Simulation summary

BeZnTe2 (#115), p-type conduction by r2SCAN + spin-orbit coupling → Seebeck coefficient at 900 K and a carrier concentration of 1e+18 cm⁻³ 600 uV/K, Seebeck coefficient at 900 K and a carrier concentration of 1e+19 cm⁻³ 404 uV/K, Seebeck coefficient at 900 K and a carrier concentration of 1e+20 cm⁻³ 222 uV/K, Seebeck coefficient at 900 K and a carrier concentration of 1e+21 cm⁻³ 87 uV/K
cubic GaKRb2F6, CB electrons by HSE06 + spin-orbit coupling → Seebeck coefficient at 900 K and a carrier concentration of 1e+18 cm⁻³ -548 uV/K, Seebeck coefficient at 900 K and a carrier concentration of 1e+19 cm⁻³ -351 uV/K, Seebeck coefficient at 900 K and a carrier concentration of 1e+20 cm⁻³ -166 uV/K
BiAlPd2Zr2 (#122), p-type conduction by HSE06 + spin-orbit coupling → Seebeck coefficient at 900 K and a carrier concentration of 1e+18 cm⁻³ -187 uV/K, Seebeck coefficient at 900 K and a carrier concentration of 1e+19 cm⁻³ 253 uV/K, Seebeck coefficient at 900 K and a carrier concentration of 1e+20 cm⁻³ 372 uV/K, Seebeck coefficient at 900 K and a carrier concentration of 1e+21 cm⁻³ 186 uV/K
BiCa4AsO (#107), CB electrons by HSE06 + spin-orbit coupling → Seebeck coefficient at 900 K and a carrier concentration of 1e+18 cm⁻³ -529 uV/K, Seebeck coefficient at 900 K and a carrier concentration of 1e+19 cm⁻³ -334 uV/K, Seebeck coefficient at 900 K and a carrier concentration of 1e+20 cm⁻³ -169 uV/K, Seebeck coefficient at 900 K and a carrier concentration of 1e+21 cm⁻³ -82 uV/K
RhMgAgF6 (#163), CB electrons by HSE06 + spin-orbit coupling (remark: The electrons are so heavy that they may hop rather than move in bands, which the calculation assumes) → Seebeck coefficient at 900 K and a carrier concentration of 1e+18 cm⁻³ -857 uV/K, Seebeck coefficient at 900 K and a carrier concentration of 1e+19 cm⁻³ -658 uV/K, Seebeck coefficient at 900 K and a carrier concentration of 1e+20 cm⁻³ -460 uV/K, Seebeck coefficient at 900 K and a carrier concentration of 1e+21 cm⁻³ -260 uV/K
Cs2SiAs2 (#72), p-type conduction by HSE06 + spin-orbit coupling → Seebeck coefficient at 900 K and a carrier concentration of 1e+18 cm⁻³ 640 uV/K, Seebeck coefficient at 900 K and a carrier concentration of 1e+19 cm⁻³ 443 uV/K, Seebeck coefficient at 900 K and a carrier concentration of 1e+20 cm⁻³ 251 uV/K, Seebeck coefficient at 900 K and a carrier concentration of 1e+21 cm⁻³ 86 uV/K
LiAlPO5H (#2), p-type conduction by HSE06 + spin-orbit coupling → Seebeck coefficient at 900 K and a carrier concentration of 1e+18 cm⁻³ 829 uV/K, Seebeck coefficient at 900 K and a carrier concentration of 1e+19 cm⁻³ 631 uV/K, Seebeck coefficient at 900 K and a carrier concentration of 1e+20 cm⁻³ 433 uV/K, Seebeck coefficient at 900 K and a carrier concentration of 1e+21 cm⁻³ 235 uV/K
PtBaO2 (#63), p-type conduction by HSE06 + spin-orbit coupling → Seebeck coefficient at 900 K and a carrier concentration of 1e+18 cm⁻³ 763 uV/K, Seebeck coefficient at 900 K and a carrier concentration of 1e+19 cm⁻³ 564 uV/K, Seebeck coefficient at 900 K and a carrier concentration of 1e+20 cm⁻³ 365 uV/K, Seebeck coefficient at 900 K and a carrier concentration of 1e+21 cm⁻³ 160 uV/K
barium metavanadate (BaV2O6) (#162), p-type conduction by HSE06 + spin-orbit coupling → Seebeck coefficient at 900 K and a carrier concentration of 1e+18 cm⁻³ 698 uV/K, Seebeck coefficient at 900 K and a carrier concentration of 1e+19 cm⁻³ 501 uV/K, Seebeck coefficient at 900 K and a carrier concentration of 1e+20 cm⁻³ 310 uV/K, Seebeck coefficient at 900 K and a carrier concentration of 1e+21 cm⁻³ 162 uV/K
Mg2TeSe (#156), p-type conduction by HSE06 + spin-orbit coupling → Seebeck coefficient at 900 K and a carrier concentration of 1e+18 cm⁻³ 618 uV/K, Seebeck coefficient at 900 K and a carrier concentration of 1e+19 cm⁻³ 420 uV/K, Seebeck coefficient at 900 K and a carrier concentration of 1e+20 cm⁻³ 227 uV/K, Seebeck coefficient at 900 K and a carrier concentration of 1e+21 cm⁻³ 85 uV/K
In4SiS4 (#9), p-type conduction by HSE06 + spin-orbit coupling → Seebeck coefficient at 900 K and a carrier concentration of 1e+18 cm⁻³ 634 uV/K, Seebeck coefficient at 900 K and a carrier concentration of 1e+19 cm⁻³ 462 uV/K, Seebeck coefficient at 900 K and a carrier concentration of 1e+20 cm⁻³ 266 uV/K, Seebeck coefficient at 900 K and a carrier concentration of 1e+21 cm⁻³ 89 uV/K
C2H6KN4O4P (#43), p-type conduction by HSE06 + spin-orbit coupling (remark: The holes are so heavy that they may hop rather than move in bands, which the calculation assumes) → Seebeck coefficient at 900 K and a carrier concentration of 1e+18 cm⁻³ 830 uV/K, Seebeck coefficient at 900 K and a carrier concentration of 1e+19 cm⁻³ 631 uV/K, Seebeck coefficient at 900 K and a carrier concentration of 1e+20 cm⁻³ 433 uV/K, Seebeck coefficient at 900 K and a carrier concentration of 1e+21 cm⁻³ 232 uV/K
Ag5PO4Se (#129), p-type conduction by HSE06 + spin-orbit coupling → Seebeck coefficient at 900 K and a carrier concentration of 1e+18 cm⁻³ 717 uV/K, Seebeck coefficient at 900 K and a carrier concentration of 1e+19 cm⁻³ 520 uV/K, Seebeck coefficient at 900 K and a carrier concentration of 1e+20 cm⁻³ 324 uV/K, Seebeck coefficient at 900 K and a carrier concentration of 1e+21 cm⁻³ 143 uV/K
Sr3SeO6 (#14), p-type conduction by r2SCAN + spin-orbit coupling (remark: The holes are so heavy that they may hop rather than move in bands, which the calculation assumes) → Seebeck coefficient at 900 K and a carrier concentration of 1e+18 cm⁻³ 905 uV/K, Seebeck coefficient at 900 K and a carrier concentration of 1e+19 cm⁻³ 706 uV/K, Seebeck coefficient at 900 K and a carrier concentration of 1e+20 cm⁻³ 508 uV/K, Seebeck coefficient at 900 K and a carrier concentration of 1e+21 cm⁻³ 312 uV/K
barium oxide chloride (Ba4OCl6) (#186), CB electrons by HSE06 + spin-orbit coupling → Seebeck coefficient at 900 K and a carrier concentration of 1e+18 cm⁻³ -598 uV/K, Seebeck coefficient at 900 K and a carrier concentration of 1e+19 cm⁻³ -403 uV/K, Seebeck coefficient at 900 K and a carrier concentration of 1e+20 cm⁻³ -228 uV/K, Seebeck coefficient at 900 K and a carrier concentration of 1e+21 cm⁻³ -120 uV/K
CdAg2GeS4 (#31), CB electrons by r2SCAN + spin-orbit coupling → Seebeck coefficient at 900 K and a carrier concentration of 1e+18 cm⁻³ -419 uV/K, Seebeck coefficient at 900 K and a carrier concentration of 1e+19 cm⁻³ -230 uV/K, Seebeck coefficient at 900 K and a carrier concentration of 1e+20 cm⁻³ -86 uV/K
KLaS2 (R-3m), holes by r2SCAN + spin-orbit coupling → Seebeck coefficient at 900 K and a carrier concentration of 1e+18 cm⁻³ 868 uV/K, Seebeck coefficient at 900 K and a carrier concentration of 1e+19 cm⁻³ 669 uV/K, Seebeck coefficient at 900 K and a carrier concentration of 1e+20 cm⁻³ 472 uV/K, Seebeck coefficient at 900 K and a carrier concentration of 1e+21 cm⁻³ 280 uV/K
Mg5SeS4 (#139), p-type conduction by HSE06 + spin-orbit coupling → Seebeck coefficient at 900 K and a carrier concentration of 1e+18 cm⁻³ 767 uV/K, Seebeck coefficient at 900 K and a carrier concentration of 1e+19 cm⁻³ 569 uV/K, Seebeck coefficient at 900 K and a carrier concentration of 1e+20 cm⁻³ 372 uV/K, Seebeck coefficient at 900 K and a carrier concentration of 1e+21 cm⁻³ 191 uV/K
BiSiSe3 (R-3), electrons by r2SCAN + spin-orbit coupling (remark: The undoped crystal's own electrons and holes change the coefficient by 10 μV/K or more up to 10¹⁸ per cm³ at 600 K and up to 10¹⁹ at 900 K, and the second set's often at heavier doping and lower temperature too. Those values hang on the gap, and on giving electrons and holes the same relaxation time. r2SCAN usually makes a gap too narrow. HSE06 gives these bands a gap of 0.72 eV) → Seebeck coefficient at 900 K and a carrier concentration of 1e+18 cm⁻³ -169 uV/K, Seebeck coefficient at 900 K and a carrier concentration of 1e+19 cm⁻³ -327 uV/K, Seebeck coefficient at 900 K and a carrier concentration of 1e+20 cm⁻³ -188 uV/K, Seebeck coefficient at 900 K and a carrier concentration of 1e+21 cm⁻³ -90 uV/K
Al2TeS2 (#109), CB electrons by r2SCAN + spin-orbit coupling → Seebeck coefficient at 900 K and a carrier concentration of 1e+18 cm⁻³ -713 uV/K, Seebeck coefficient at 900 K and a carrier concentration of 1e+19 cm⁻³ -515 uV/K, Seebeck coefficient at 900 K and a carrier concentration of 1e+20 cm⁻³ -322 uV/K, Seebeck coefficient at 900 K and a carrier concentration of 1e+21 cm⁻³ -146 uV/K
Ag3ScAs2O8 (#12), CB electrons by HSE06 + spin-orbit coupling → Seebeck coefficient at 900 K and a carrier concentration of 1e+18 cm⁻³ -518 uV/K, Seebeck coefficient at 900 K and a carrier concentration of 1e+19 cm⁻³ -322 uV/K, Seebeck coefficient at 900 K and a carrier concentration of 1e+20 cm⁻³ -144 uV/K
silver diphosphide (AgP2) (#14), p-type conduction by r2SCAN + spin-orbit coupling (remark: The undoped crystal's own electrons and holes change the coefficient by 10 μV/K or more up to 10¹⁸ per cm³ at 900 K, and the second set's often at heavier doping and lower temperature too. Those values hang on the gap, and on giving electrons and holes the same relaxation time. r2SCAN usually makes a gap too narrow. HSE06 gives these bands a gap of 1.23 eV) → Seebeck coefficient at 900 K and a carrier concentration of 1e+18 cm⁻³ 418 uV/K, Seebeck coefficient at 900 K and a carrier concentration of 1e+19 cm⁻³ 410 uV/K, Seebeck coefficient at 900 K and a carrier concentration of 1e+20 cm⁻³ 239 uV/K, Seebeck coefficient at 900 K and a carrier concentration of 1e+21 cm⁻³ 113 uV/K
CsCl-type caesium bromide, CB electrons by r2SCAN + spin-orbit coupling → Seebeck coefficient at 900 K and a carrier concentration of 1e+18 cm⁻³ -654 uV/K, Seebeck coefficient at 900 K and a carrier concentration of 1e+19 cm⁻³ -456 uV/K, Seebeck coefficient at 900 K and a carrier concentration of 1e+20 cm⁻³ -262 uV/K, Seebeck coefficient at 900 K and a carrier concentration of 1e+21 cm⁻³ -103 uV/K
HgAg2GeSe2S2 (#42), CB electrons by r2SCAN + spin-orbit coupling (remark: The undoped crystal's own electrons and holes change the coefficient by 10 μV/K or more up to 10¹⁸ per cm³ at 600 K and up to 10¹⁹ at 900 K, and the second set's often at heavier doping and lower temperature too. Those values hang on the gap, and on giving electrons and holes the same relaxation time. r2SCAN usually makes a gap too narrow. HSE06 gives these bands a gap of 0.82 eV) → Seebeck coefficient at 900 K and a carrier concentration of 1e+18 cm⁻³ -99 uV/K, Seebeck coefficient at 900 K and a carrier concentration of 1e+19 cm⁻³ -121 uV/K, Seebeck coefficient at 900 K and a carrier concentration of 1e+20 cm⁻³ -83 uV/K